MoN2Nb [P63/mmc]
functional: PET-OMat-S (machine-learned potential)
remark: without LO-TO splitting
highest zone-center phonon frequency: 633 cm⁻¹

cobalt monosilicide [P63/mmc]
functional: PBEsol
density of states at the Fermi level: 0.841 states/eV per atom
mean Fermi velocity: 3.497 10⁵ m/s
energy relative to the Pmmn structure: 574.1 meV/atom

T2-MgAl2C2 [P-3m1], +1.6% biaxial strain in the (11-20) plane, other dimensions held
functional: HSE06
computed band gap: 2.47 eV

scheelite thorium germanate, temperature: 600
functional: Boltzmann equation in PET-MAD (on a structure that the potential relaxed and DFT didn't)
mean lattice thermal conductivity at 600 K by the Boltzmann equation in a learned potential: 4.70 W/(m K)
lattice thermal conductivity in its best direction at 600 K by the Boltzmann equation in a learned potential: 5.10 W/(m K)
lattice thermal conductivity in its worst direction at 600 K by the Boltzmann equation in a learned potential: 4.00 W/(m K)
ratio of the best direction's lattice thermal conductivity to the worst's at 600 K by the Boltzmann equation in a learned potential: 1.27
mean lattice thermal conductivity with one isotope of each element at 600 K by the Boltzmann equation in a learned potential: 4.80 W/(m K)
mean width of the phonons, as a share of their frequency, at 600 K by the Boltzmann equation in a learned potential: 2.8 %

Hg3IrTm4 [P4/mmm]
functional: PBEsol
mean linear thermal expansion at 300 K in the full quasi-harmonic approximation by PBEsol: 14.3 10⁻⁶/K
share of the positive part of the expansion at 300 K that modes with a negative Grüneisen parameter cancel, by PBEsol: 0.0 %

LuZr4Pb3Se [P-31m]
functional: r2SCAN
bulk modulus: 100 GPa

orthorhombic zirconium molybdate
functional: r2SCAN
computed band gap: 3.62 eV

Mg2MnAsN [P4/mmm]
functional: r2SCAN
density: 4.35 g/cm³
cohesive energy: 3.60 eV/atom

Se2S [P3m1]
functional: rev-vdW-DF2
net magnetic moment: 0.00 μB per atom

Hf2N5VZr2 [R-3m]
functional: PET-OMat-S (machine-learned potential)
lowest optical phonon at the zone centre (negative if imaginary): 79.26 cm⁻¹

silicon pyrophosphate [P63/m]
functional: DD-r2SCANH
computed band gap: 10.87 eV

lithium azide [R-3m]
functional: rVV10
remark: doubtful: it includes the strain energy of another functional's geometry
formation energy: -0.18 eV per atom
expt.: LiN3 (C2/m): formation enthalpy 10.8 kJ/mol (298 K)